Calculated properties

LiCaRuF6 [P-31c] by r2SCAN shifted to the HSE06 gap -> refractive index in the long-wavelength limit 1.54, ε_inf 2.36, index of refraction n for 589 nm light 1.55, long-wavelength birefringence 0.023, optical birefringence at 589 nm 0.024, Abbe number (νd) 56
rhombohedral Cr₂Ti₃ [R-3m, No. 166] by BEEF-vdW -> N(E) within ~0.2 eV of EF 1.063 states/eV per atom, arithmetic mean of the Voigt and Reuss shear moduli 63.33 GPa, polycrystalline Young's modulus (Hill) 166.5 GPa, elastic constant C11 236.8 GPa, elastic constant C12 121.1 GPa, elastic constant C13 94.56 GPa
monoclinic Ni₃Sb₂Te₂ [C2/m, No. 12] by r²SCAN -> average net Bader charge per Ni atom -0.08 e, average net Bader charge per Sb atom 0.19 e, average net Bader charge per Te atom -0.07 e
triclinic C₂₀H₁₄N₂O₈ [P-1, No. 2] by r2SCAN+rVV10 -> mh* (20° from c*) 6.6 m_0, hole mass along an axis tilted 17° from [1−10] 23 m_0
monoclinic MoCr₃Se₈ [Pm, No. 6], 600 K by r2SCAN+rVV10 -> median mean free path (MFP) of heat-conducting phonons 43 nm, median vg of heat-carrying phonons 2.6 km/s, median phonon lifetime (heat-carrying modes) 13 ps
MnFeGa [Pnma], (113) surface by r²SCAN -> surface energy per unit area 1.81 J m-2
orthorhombic Ga₃Y₄Si [Pmm2, No. 25] by r²SCAN -> mean atomic volume 23.3 Å³/atom
monoclinic Bi₂SnIn₃ [C2/c, No. 15] by r2SCAN+rVV10 -> mean In Bader volume 26.9 Å3, mean Sn Bader volume 28.7 Å3, mean Bi Bader volume 32.4 Å3
Sr2FeTiO6 [P4/mmm] by r2SCAN+U -> main component Vzz of the EFG tensor at Ti 2.44 ×10²¹ V/m², quadrupole asymmetry parameter for titanium 0.00, size of the Ti NMR quadrupolar coupling CQ 14.5 MHz, max. NQR freq. (Ti) 3.12 MHz
post-perovskite calcium iridate by r²SCAN -> formation energy per atom -1.90 eV atom⁻¹
trigonal Cu₇Ag₂ [P-31m, No. 162] by PBEsol -> lowest zone-center optical phonon frequency (negative if imaginary) 78.54 1/cm
Ruddlesden-Popper barium orthostannate, +1.5% [001]/[100] shear strain by LDA -> energy difference ΔE with respect to the unstrained lattice 0.543 meV/atom, shear stress τ 0.720 GPa
rhombohedral MoWTaP₃ [R3, No. 146], tantalum-site zirconium, on 1 of 4 sublattice sites by r²SCAN -> N(E) within ~0.4 eV of EF 0.438 states/eV per atom
ZnP2S6 [C2/c], at 600 K by r²SCAN -> κ_lat (a axis) 1.4 W m-1 K-1, b-axis lattice thermal conductivity 1.2 W m-1 K-1, c-axis phonon thermal conductivity kph 1.5 W m-1 K-1
KIrSe2 [R3m] by PBEsol -> incompressibility 62 GPa
μ-Co₇Nb₆, under 15 GPa pressure by PBEsol -> mean atomic volume 12.5 Å³/atom